{"compound": "Sr2CaO3", "space_group": "P-3m1", "system": "-0.5% biaxial strain in the (0001) plane", "method": "PBEsol", "lowest optical-branch frequency at the BZ center (negative for an imaginary mode) [cm⁻¹]": 99.92, "directionally averaged lattice thermal conductivity κ_L at 300 K [W m⁻¹ K⁻¹]": 7.595, "300 K lattice thermal conductivity (LTC) transverse to the c axis [W m⁻¹ K⁻¹]": 7.673, "c-axis κ_lat at 300 K [W m⁻¹ K⁻¹]": 7.439, "average κ_L at 300 K (isotopically pure) [W m⁻¹ K⁻¹]": 7.622}